First-principles data

With r2SCAN+rVV10, we obtain for the platinum niobium selenide PtNb$_{8}$Se$_{20}$ (C2/m) a magnetization M of 0.00 μB/atom. With r2SCAN+U+rVV10, we obtain for MnBr$_{2}$Cl$_{2}$ (C2/c) a magnetization M of 0.00 μB/atom. Calculations on the Rh-Ni compound Rh$_{2}$Ni$_{3}$ (I4/mmm) with WC yield a magnetization M of 0.39 μB/atom. Calculations on the Ni-Au compound Ni$_{4}$Au (R$\bar{3}$m) (at 4 GPa) with r2SCAN yield a magnetization M of 0.59 μB/atom. Calculations on the lanthanum cobalt iridium oxide LaCoIrO$_{6}$ (P312) with r2SCAN+U yield a magnetization M of 0.00 μB/atom. Calculations on CrFeNi2 (P4/mmm) with r2SCAN yield a magnetization M of 0.00 μB/atom. With r2SCAN, we obtain for the vanadium palladium silicide V$_{2}$Pd$_{8}$Si (Immm) a magnetization M of 0.00 μB/atom. Calculations on Ruddlesden-Popper Sr$_{3}$Cr$_{2}$O$_{7}$ (I4/mmm) with r2SCAN+U yield a magnetization M of 0.00 μB/atom. With r2SCAN, we obtain for CeSi$_{2}$P$_{6}$ (Cmc2$_{1}$) a magnetization M of 0.11 μB/atom. With r2SCAN, we obtain for the Pu-Pd-In compound PuPdIn (P6$_{3}$/mmc) a magnetization M of 0.00 μB/atom. Calculations on BiCd2AlO6 (P21/c) with r2SCAN yield a magnetization M of 0.00 μB/atom. Calculations on a (110) film of Fe4Ir (about 9 Å thick ({310} on the underlying cubic axes), with Mn for the outermost Fe) with HSE06 yield a magnetization M of 2.79 μB/atom.